Calculated properties

| formula | symmetry | functional | remark | formation energy [eV/atom] |
|---|---|---|---|---|
| Al1 La1 Sn1 | #194 | r²SCAN+SOC | - | -0.68 |
| Ga2 Sr1 | #191 | DFT (r2SCAN) | - | -0.60 |
| Al2 P1 Sb1 | #156 | AM05 | doubtful: it includes the strain energy of another functional's geometry | -0.24 |
| Cu1 Pa1 S4 Tl1 | #11 | DFT (r2SCAN) | - | -1.09 |
| Ga2 Ir1 Ru1 | #123 | DFT (r2SCAN) | - | -0.44 |
| Ca4 La1 Pd2 | #11 | DFT (r2SCAN) | - | -0.39 |
| Cu2 O8 Pd3 | #44 | MACE-MPA-0 (machine-learned potential) | - | -0.45 |
| CoNiRu | P3m1 | DFT (r2SCAN) | doubtful: it includes the strain energy of another functional's geometry | 0.19 |
| Fe1 Ge1 Ti1 | #139 | DFT (r2SCAN) | - | -0.50 |
| Co1 Si2 Ta1 Zr1 | #119 | DFT (r2SCAN) | - | -0.46 |
| In1 N2 Sc1 Ti6 | #123 | DFT (PBEsol) | - | -0.89 |
| Hf3ZrCN3 | Pmmm | DFT-LDA | - | -2.13 |
| Ce3 O9 Th2 | #8 | r²SCAN+U | - | -4.00 |
| Hf4V2Al3C3 | C2/c | DFT (r2SCAN) | - | -0.68 |
| Cu1 Sn1 Sr1 | #194 | PET-OMAD-S (machine-learned potential) | - | -0.39 |
| Ca1 Se4 Te1 Zn4 | #44 | LAK | doubtful: it includes the strain energy of another functional's geometry | -1.01 |
| Mn2FeCoAl4 | C2/m | DFT (r2SCAN) | - | -0.31 |
| Na2BiCuF8 | P-1 | r²SCAN+U | - | -2.38 |
| Sn4Ge4SeSTe6 | P-1 | DFT (r2SCAN) | - | -0.15 |
| Ag2BeSiS4 | Pc | r²SCAN+rVV10 | - | -0.65 |
| Ga16 Pt1 Se16 Sr7 Te16 | #3 | HSEsol | - | -0.95 |
| Ba1 Cu2 O8 V2 | #2 | DFT (r2SCAN) | - | -2.20 |
| Nb3C2As | P63/mmc | PET-OMat-S (machine-learned potential) | - | -0.58 |
| Cu2 La1 Lu1 O6 | #155 | DFT (PBEsol) | - | -2.05 |